Computed values

1. La3AcCu2O8 (P4mm, #99): r2SCAN meta-GGA computed band gap 0.1 eV
2. ZrNiSn (Pnma, #62): r2SCAN meta-GGA K0 136 GPa
3. Sr3CrSb2O9 (P-3m1, #164): r2SCAN+U N(EF) 0.075 per eV per atom
4. Ba2BiPaO6 (Fm-3m): r2SCAN shifted to the HSE06 gap long-wavelength refractive index 2.09, high-frequency dielectric constant 4.37, 589 nm refractive index 2.15, νd 26, optical absorption edge at 1 μm⁻¹ (direct transitions only) 4.60 eV, computed excess of the optical onset over the energy gap 0.99 eV
5. Mg4Sn2Bi (P21/m, #11): r2SCAN meta-GGA plasma energy ħω_p 4.41 eV, root mean square (RMS) electron velocity on the Fermi surface 6.71 ×10⁵ m/s, ρ0 × λ 18.2 ×10⁻¹⁶ Ω m², ħω_p,min 3.36 eV, maximum Drude plasma frequency 4.88 eV, resistivity–mean free path product along the best axis 15.2 ×10⁻¹⁶ Ω m²
6. HfRh3B (Pm-3m, #221): r2SCAN+SOC (remark: The undoped crystal's own electrons and holes change the coefficient by 10 μV/K or more up to 10²⁰ per cm³ at 300 K, up to 10²¹ at 600 K and up to 10²¹ at 900 K, and the second set's often at heavier doping and lower temperature too. Those values, of which some even have their sign reversed, hang on the gap, and on giving electrons and holes the same relaxation time. r2SCAN usually makes a gap too narrow. HSE06 gives these bands a gap of 0.11 eV) Seebeck coefficient at zero doping and T = 300 K 0 uV/K, Seebeck coefficient at zero doping and T = 600 K -13 uV/K, Seebeck coefficient at zero doping and T = 900 K -20 uV/K
7. Sc3Zn2Ga3 (Cmcm, #63): r2SCAN meta-GGA K0 90 GPa
8. Rb3Y3PaSe8 (R-3m): r2SCAN+rVV10 B/G 1.61, longitudinal speed of sound 3.64 km/s, shear sound velocity 2.12 km/s, mean sound velocity vm 2.36 km/s, ΘD 220 K, glass limit of κ_lat 0.43 W/m-K
9. CaAlTaO5 (C2/c), Mn on Ta's site: r2SCAN with HSE06 band edges E(2−/−) - E_VBM 3.85 eV, E_CBM - E(2−/−) 1.70 eV
10. NbMo2S5Se (Cm, #8): rev-vdW-DF2 cell volume per atom 19 Å³/atom
11. In4GaP4As (I-4m2), at 1 GPa: HSE06 hybrid DFT cell volume per atom 25 Å³/atom
12. Bi2Ge3Se6 (R3m, #160): r2SCAN+rVV10 percent expansion of the a axis for 1% volume expansion 0.18, percent change in lattice parameter c per 1% change in volume 0.64
13. tetragonal YNbO4 (I41/a), no spin: HSE06 hybrid DFT enthalpy of formation -3.3 eV/atom
14. Li2Ti3Pd2AuInAl2 (Imm2, #44): B3LYP computed direct gap Eg^dir 1.38 eV, computed Eg^SOC 1.39 eV, density 6.78 g cm⁻³, energy relative to the most stable decomposition products 18 meV/atom
15. NiNp3O10 (P-1, #2): r2SCAN+U enthalpy of formation -2.6 eV/atom
16. Sc4Ir3Al (P4/mmm, #123): r2SCAN meta-GGA plasma energy ħω_p 3.46 eV, root mean square (RMS) electron velocity on the Fermi surface 4.75 ×10⁵ m/s, ρ0 × λ 22.1 ×10⁻¹⁶ Ω m², ħω_p,min 2.76 eV, maximum Drude plasma frequency 3.76 eV, resistivity–mean free path product along the best axis 19.0 ×10⁻¹⁶ Ω m²
17. C2/m TaSb2(20-1) on Fm-3m MgO(100): r2SCAN+rVV10 with HSE06 band edges (remark: this method failed a lab check: a barrier's change between two metals on one substrate) ΦBn 4.77 eV, ΦBp 1.92 eV
18. Ag5TeSe2 (I4/mmm, #139): r2SCAN+rVV10 zz component of the Te electric-field-gradient tensor in its principal axis system -5.57 ×10²¹ V/m², EFG asymmetry parameter η at the Te site 0.00, zz component of the Se electric-field-gradient tensor in its principal axis system 5.67 ×10²¹ V/m², EFG asymmetry parameter η at the Se site 0.00
19. NH4ScAs2O7 (P21/c, #14), point defect F_O, on the 4e position, fractional coordinates 0.15, 0.6, 0.02: HSE06 hybrid DFT (remark: The perfect crystal gains by a distortion that a defect or a carrier set off in another calculation, so it is probably unstable at 0 K, and these numbers are for the undistorted form) E(−/+) - E_VBM 3.17 eV, E_CBM - E(−/+) 2.72 eV
20. Cd3Te2Se (Cc, #9), vanadium dopant on a cadmium site, site 4a: 0 0.08 0: r2SCAN+rVV10 with HSE06 band edges 300 K emission peak width (FWHM) for capture of a VBM hole by the 0 charge state 0.28 eV
21. MnInAlTe4 (I-4, #82), absolute temperature 300 K: r2SCAN+rVV10 wavenumber below which vibrational modes carry 50% of the heat current 28 cm⁻¹, wavenumber below which vibrational modes carry 90% of the heat current 55 cm⁻¹
22. Rb3Cd2ZnF9 (P-3m1, #164): r2SCAN meta-GGA electron effective mass mn* (density of states) 0.45 m_0, electron effective density of states (Nc) at room temperature 7.6e+18 per cm³, energy separation between the two lowest conduction bands 2.74 eV, hole mass 1.2 m_0, density of states effective mass of holes 7.6 m_0, 300 K effective density of valence-band states NV 5.3e+20 per cm³
23. NbIrCo (P63/mmc, #194), uniaxially strained by +1.2% along [11-20]: r2SCAN meta-GGA frequency of the lowest Γ-point optical mode (negative values denote imaginary frequencies) 102.6 cm⁻¹
24. ScNi4As2 (P42/mnm), (110) surface, no spin: r2SCAN meta-GGA surface energy per unit area 1.5 J m⁻²
25. Ti5TaN6(010) surface (C2/m, #12), 13.5 Å thick film: vdW-DF-cx electron work function 2.9 eV
26. Cd2ZnS3 (Imm2, #44), holes: r2SCAN+SOC maximum PF/τ at room temperature with a Seebeck coefficient of at least 100 μV/K in magnitude 16 ×10¹⁰ W/(m K² s)
27. Ba4Nb3O10 (I4/mmm, #139): r2SCAN meta-GGA plasma energy ħω_p 3.5 eV, Fermi-surface rms of the electron group velocity 0.52 ×10⁶ m/s, spin-summed Fermi-level DOS 0.25 per eV per atom, λep 0.23, transport electron-phonon coupling constant 0.27, λtr-weighted median phonon energy 43 meV
28. TlAuPSe2S (C2/m, #12): r2SCAN+rVV10 energy above hull (E_hull) 3 meV/atom, crystal binding energy relative to isolated atoms 3.32 eV/atom, density 6.80 g cm⁻³, heat of formation with spin-orbit effects included -0.251 eV/atom
29. Cu3ZnFe4O12 (Im-3, #204): r2SCAN+U O NQCC (absolute value) 6.12 MHz, highest O NQR frequency 1.79 MHz
30. cubic CsK2Sb, point defect Sr_K, optimal growth conditions for forming the defect: r2SCAN+rVV10 with HSE06 band edges (remark: further charges may be stable) formation energy with the Fermi level at midgap 0.13 eV
31. zircon-type YAsO4, point defect H_i: HSE06 hybrid DFT E(−/+) - E_VBM 4.18 eV, E_CBM - E(−/+) 1.93 eV
32. RbSrHoBr6 (P-31c, #163): r2SCAN+rVV10 (remark: 4f levels left out) energy above hull (E_hull) 33 meV/atom, density 3.91 g cm⁻³